First-principles data

Within derived from r²SCAN and from the RPA on formation and cohesion (on PBE's orbitals), NaN2 in P4/mmm, tetragonal is found to have a random-phase approximation (RPA) correction to the energy of formation of 0.15 eV per atom.